Calculated properties

Calculations on intermetallic Sr2In2Al (space group C2/m) with DFT (r2SCAN) yield a unit-cell volume of 617.1 Å³ and a number of formula units Z of 4.
Calculations on intermetallic HfNb4 (space group C2/m) with DFT (r2SCAN) yield a unit cell volume of 187.8 Å³ and a number of formula units Z of 2.
Calculations on intermetallic FrRb2Ag3Bi2 (space group R-3m) with rev-vdW-DF2 yield a unit cell volume (hexagonal axes) of 853.5 Å³ and a number of atoms in the cell of 24.
Calculations on C6GdN9 (space group Cmcm) with DFT (r2SCAN) yield a volume of the conventional unit cell (Z = 4) of 910.1 Å³.
With DFT (PBE), we obtain for In2Bi (space group P63/mmc) (remark: doubtful: the k-mesh, or the interpolation on it, may be too coarse) a volume of the unit cell (6 atoms) of 178.8 Å³ and a volume per atom of 29.80 Å³.
With DFT (r2SCAN), we obtain for the magnesium scandium sulfide Mg3ScS4 (space group Cmmm) a unit cell volume (32 atoms) of 569.9 Å³ and a volume per atom of 17.81 Å³.
With DFT (PBEsol), we obtain for Sr3LaTa3O12 (space group R3m) a conventional cell volume (hexagonal axes, 57 atoms) of 740.2 Å³ and a volume per atom of 12.99 Å³.
With PET-OMat-S (machine-learned potential), we obtain for the zirconium tin sulfide ZrSnS4 (space group Cmmm) a volume of the conventional unit cell (12 atoms) of 284.2 Å³.
Calculations on Al4AsGa3P6 (space group R3m) with DFT (PBEsol) yield a volume of the conventional unit cell (hexagonal axes) of 866.9 Å³ and a number of formula units Z of 3.
Calculations on antiferrodistortive O3SrTi with PET-OMat-S (machine-learned potential) yield a unit-cell volume of 244.7 Å³, a number of atoms in the cell of 20 and a volume per atom of 12.23 Å³.
With PET-OMAD-S (machine-learned potential), we obtain for B4 MgO a conventional cell volume of 47.59 Å³, a number of formula units Z of 2 and a volume per atom of 11.90 Å³.
Calculations on the lanthanum silicide La5Si3 (space group I4/mcm) with RPBE yield a unit cell volume (32 atoms) of 922.2 Å³.
Calculations on the uranium ruthenium silicide URu2Si2 (space group I4/mmm) with MS2 yield a cell volume of 160.8 Å³ and a number of formula units Z of 2.
Calculations on Na2O6PoTi (space group R-3) with DFT (r2SCAN) yield a volume of the conventional unit cell (hexagonal axes) of 353.7 Å³, a number of atoms in the cell of 30 and a volume per atom of 11.79 Å³.
With DFT (PBEsol), we obtain for orthorhombic GePt a unit-cell volume of 129.4 Å³ and a number of atoms in the cell of 8.
Calculations on the calcium platinum antimonide CaPtSb2 (space group P4/nmm) with DFT (PBEsol) yield a unit cell volume of 188.6 Å³ and a number of atoms in the cell of 8.